First-principles data

Task: estimate the DFT-HSE06 result for InAlN2 [Pna21].
Answer: calculated direct gap Eg^dir 2.78 eV and calculated band-gap energy (incl. SOC) 2.77 eV
Experimentally, Al0.5In0.5N (alloy, wurtzite, P63mc) has an optical gap of 2.56 eV (film, sputtered on sapphire, degenerate n-type 10^20-10^21 cm-3, Burstein-Moss shifted).

Q: What does DFT-HSE06 give for La2MgO4 [Pbcm]?
A: The calculated direct gap Eg^dir is 5.19 eV and the calculated band-gap energy (incl. SOC) is 5.08 eV.

Task: estimate the HSE06+D3 result for V2MoO7 [P-1].
Answer: calculated direct gap Eg^dir 2.14 eV and mass per unit volume 3.71 g/cm3

Task: estimate the DFT-HSE06 result for N6SO2 [C2/c].
Answer: calculated direct gap Eg^dir 4.96 eV

Q: What does DFT-HSE06 give for K2Y2TiS6 [C2/m]?
A: The calculated direct gap Eg^dir is 2.44 eV and the calculated band-gap energy (incl. SOC) is 2.20 eV.

Q: What does DFT-HSE06 give for rubidium iron molybdate [P-3]?
A: The calculated direct gap Eg^dir is 3.97 eV.

Q: What does DFT-HSE06 give for RbMnICl6 [Cm]?
A: The calculated direct gap Eg^dir is 1.25 eV and the calculated band-gap energy (incl. SOC) is 1.15 eV.

Task: estimate the DFT-HSE06 result for scandium orthoaluminate [R-3].
Answer: calculated direct gap Eg^dir 6.47 eV and calculated band-gap energy (incl. SOC) 6.37 eV